Computed values

formula  space group  functional  result
YCo2SiP  I4mm, No. 107  r²SCAN  unscreened Drude plasma frequency ħω_p 4.48 eV; minimum unscreened plasma energy over polarizations 3.89 eV; lowest-energy plasmon 18.56 eV; percentage of solar radiation absorbed by an opaque slab 49 %; visible transmittance T_vis at a film thickness of 10 nm 39 %; energy width ΔE of the hyperbolic window 0.00 eV
La4YAg  P4/mmm, No. 123  r²SCAN  unscreened Drude plasma frequency ħω_p 3.18 eV; minimum unscreened plasma energy over polarizations 1.92 eV; lowest-energy plasmon 10.40 eV; Q_LSP (−ε′/ε″) at 633 nm 0.41; percentage of solar radiation absorbed by an opaque slab 37 %; visible transmittance T_vis at a film thickness of 10 nm 24 %
Fr5Pt3N3  P-62m, No. 189  r²SCAN+rVV10  unscreened Drude plasma frequency ħω_p 3.61 eV; minimum unscreened plasma energy over polarizations 0.27 eV; lowest-energy plasmon 3.62 eV; photon-energy span of the clear window above the plasmon 0.00 eV; percentage of solar radiation absorbed by an opaque slab 64 %
Li7Pb2  P-3m1  r²SCAN  unscreened Drude plasma frequency ħω_p 3.76 eV; minimum unscreened plasma energy over polarizations 2.70 eV; lowest-energy plasmon 1.17 eV; photon-energy span of the clear window above the plasmon 0.00 eV; Q_LSP (−ε′/ε″) at 633 nm 0.47; percentage of solar radiation absorbed by an opaque slab 50 %
TiFeCo2Ir2Ga2  P-4m2  r²SCAN  unscreened Drude plasma frequency ħω_p 3.08 eV; minimum unscreened plasma energy over polarizations 1.74 eV; lowest-energy plasmon 19.31 eV; percentage of solar radiation absorbed by an opaque slab 48 %; visible transmittance T_vis at a film thickness of 10 nm 13 %; energy width ΔE of the hyperbolic window 0.00 eV
Nb4C2SbAs  P-6m2, No. 187  r²SCAN  unscreened Drude plasma frequency ħω_p 4.51 eV; minimum unscreened plasma energy over polarizations 4.44 eV; lowest-energy plasmon 20.82 eV; Q_LSP (−ε′/ε″) at 633 nm 0.11; percentage of solar radiation absorbed by an opaque slab 42 %; visible transmittance T_vis at a film thickness of 10 nm 22 %
Ni3Sn-type Mg3Cd  -  r²SCAN  unscreened Drude plasma frequency ħω_p 6.10 eV; minimum unscreened plasma energy over polarizations 5.90 eV; lowest-energy plasmon 10.42 eV; Q_LSP (−ε′/ε″) at 633 nm 1.6; percentage of solar radiation absorbed by an opaque slab 15 %; visible transmittance T_vis at a film thickness of 10 nm 17 %
MgZr3Al  Cmcm  r²SCAN  unscreened Drude plasma frequency ħω_p 2.25 eV; minimum unscreened plasma energy over polarizations 1.62 eV; lowest-energy plasmon 14.58 eV; percentage of solar radiation absorbed by an opaque slab 42 %; visible transmittance T_vis at a film thickness of 10 nm 20 %; energy width ΔE of the hyperbolic window 0.00 eV
YbNiIr  Imma, No. 74  r²SCAN  unscreened Drude plasma frequency ħω_p 3.20 eV; minimum unscreened plasma energy over polarizations 2.84 eV; lowest-energy plasmon 14.92 eV; Q_LSP (−ε′/ε″) at 633 nm 0.56; percentage of solar radiation absorbed by an opaque slab 35 %; visible transmittance T_vis at a film thickness of 10 nm 26 %
CeMg2Rh3  P-3m1, No. 164  r²SCAN  unscreened Drude plasma frequency ħω_p 3.81 eV; lowest-energy plasmon 13.85 eV; percentage of solar radiation absorbed by an opaque slab 41 %; visible transmittance T_vis at a film thickness of 10 nm 20 %; energy width ΔE of the hyperbolic window 0.00 eV; absorptive part ε2 of the interband dielectric function averaged from 800 to 2500 nm 42
LaRh2Ga9  P6/mmm, No. 191  r²SCAN  unscreened Drude plasma frequency ħω_p 2.61 eV; minimum unscreened plasma energy over polarizations 2.52 eV; lowest-energy plasmon 14.49 eV; Q_LSP (−ε′/ε″) at 633 nm 0.09; percentage of solar radiation absorbed by an opaque slab 38 %; visible transmittance T_vis at a film thickness of 10 nm 12 %
MgSc8S4  I4/m, No. 87  r²SCAN  unscreened Drude plasma frequency ħω_p 2.09 eV; minimum unscreened plasma energy over polarizations 1.94 eV; lowest-energy plasmon 12.42 eV; percentage of solar radiation absorbed by an opaque slab 49 %; visible transmittance T_vis at a film thickness of 10 nm 37 %; energy width ΔE of the hyperbolic window 0.00 eV
SrIr2GaSi  P4/nmm, No. 129  r²SCAN  unscreened Drude plasma frequency ħω_p 4.01 eV; minimum unscreened plasma energy over polarizations 3.72 eV; lowest-energy plasmon 16.68 eV; percentage of solar radiation absorbed by an opaque slab 43 %; visible transmittance T_vis at a film thickness of 10 nm 25 %; energy width ΔE of the hyperbolic window 0.00 eV
V6MoGe  Cmmm  r²SCAN  unscreened Drude plasma frequency ħω_p 3.81 eV; minimum unscreened plasma energy over polarizations 2.84 eV; lowest-energy plasmon 20.76 eV; percentage of solar radiation absorbed by an opaque slab 39 %; visible transmittance T_vis at a film thickness of 10 nm 18 %; energy width ΔE of the hyperbolic window 0.00 eV
Hf3NiCu2Zn3  P-62m, No. 189  r²SCAN  unscreened Drude plasma frequency ħω_p 3.58 eV; minimum unscreened plasma energy over polarizations 2.39 eV; lowest-energy plasmon 15.21 eV; percentage of solar radiation absorbed by an opaque slab 43 %; visible transmittance T_vis at a film thickness of 10 nm 17 %; energy width ΔE of the hyperbolic window 0.00 eV
Zr3Co  Pnma, No. 62  r²SCAN  unscreened Drude plasma frequency ħω_p 2.14 eV; minimum unscreened plasma energy over polarizations 2.04 eV; lowest-energy plasmon 16.65 eV; Q_LSP (−ε′/ε″) at 633 nm 0.05; percentage of solar radiation absorbed by an opaque slab 39 %; visible transmittance T_vis at a film thickness of 10 nm 18 %
NbMn2Ni9  P4/mmm  r²SCAN  unscreened Drude plasma frequency ħω_p 3.38 eV; minimum unscreened plasma energy over polarizations 2.37 eV; percentage of solar radiation absorbed by an opaque slab 36 %; visible transmittance T_vis at a film thickness of 10 nm 12 %; energy width ΔE of the hyperbolic window 0.00 eV; absorptive part ε2 of the interband dielectric function averaged from 800 to 2500 nm 52
Ca2Pt4ZnSb3  P-4m2, No. 115  r²SCAN  unscreened Drude plasma frequency ħω_p 4.50 eV; minimum unscreened plasma energy over polarizations 4.05 eV; lowest-energy plasmon 13.59 eV; Q_LSP (−ε′/ε″) at 633 nm 0.31; percentage of solar radiation absorbed by an opaque slab 43 %; visible transmittance T_vis at a film thickness of 10 nm 39 %
LaCuAg2  C2/c, No. 15  r²SCAN  unscreened Drude plasma frequency ħω_p 3.25 eV; minimum unscreened plasma energy over polarizations 2.80 eV; lowest-energy plasmon 10.03 eV; Q_LSP (−ε′/ε″) at 633 nm 0.08; percentage of solar radiation absorbed by an opaque slab 44 %; visible transmittance T_vis at a film thickness of 10 nm 31 %
MgBi2  P4/nmm  r²SCAN+rVV10  unscreened Drude plasma frequency ħω_p 4.56 eV; minimum unscreened plasma energy over polarizations 1.17 eV; lowest-energy plasmon 13.10 eV; Q_LSP (−ε′/ε″) at 633 nm 0.69; percentage of solar radiation absorbed by an opaque slab 32 %
Ca2ZnBiN  P4/mmm, No. 123  r²SCAN  unscreened Drude plasma frequency ħω_p 2.26 eV; minimum unscreened plasma energy over polarizations 1.64 eV; lowest-energy plasmon 13.87 eV; percentage of solar radiation absorbed by an opaque slab 62 %; visible transmittance T_vis at a film thickness of 10 nm 35 %; energy width ΔE of the hyperbolic window 0.42 eV
Zr3Ru4Zn  P4/mmm  r²SCAN  unscreened Drude plasma frequency ħω_p 4.96 eV; minimum unscreened plasma energy over polarizations 4.38 eV; lowest-energy plasmon 12.18 eV; percentage of solar radiation absorbed by an opaque slab 45 %; visible transmittance T_vis at a film thickness of 10 nm 21 %; energy width ΔE of the hyperbolic window 0.00 eV
WNiRh  Imm2  r²SCAN  unscreened Drude plasma frequency ħω_p 5.67 eV; minimum unscreened plasma energy over polarizations 3.82 eV; percentage of solar radiation absorbed by an opaque slab 37 %; visible transmittance T_vis at a film thickness of 10 nm 12 %; energy width ΔE of the hyperbolic window 0.00 eV; absorptive part ε2 of the interband dielectric function averaged from 800 to 2500 nm 36
ScZrIr  Pnma, No. 62  r²SCAN  unscreened Drude plasma frequency ħω_p 2.84 eV; minimum unscreened plasma energy over polarizations 2.28 eV; lowest-energy plasmon 13.70 eV; percentage of solar radiation absorbed by an opaque slab 50 %; visible transmittance T_vis at a film thickness of 10 nm 28 %; energy width ΔE of the hyperbolic window 0.00 eV